DFT results

With r2SCAN, we obtain for Yb2Cu4As3 [P-62m] an E_above_hull of 11 meV per atom, a crystal binding energy relative to isolated atoms of 3.83 eV atom⁻¹, a DOS at EF of 0.45 per eV per atom, a γ_band of 9.45 mJ/(mol K²), a crystallographic density Dx of 9.04 g/cm³ and a DFT+SOC formation energy of -0.700 eV atom⁻¹. Calculations on Ta6CrFe5 [Cmmm] with r2SCAN yield an E_above_hull of 55 meV per atom, a crystal binding energy relative to isolated atoms of 6.24 eV atom⁻¹, a DOS at EF of 0.59 per eV per atom, a γ_band of 16.7 mJ/(mol K²), a crystallographic density Dx of 13.67 g/cm³ and a DFT+SOC formation energy of -0.042 eV atom⁻¹.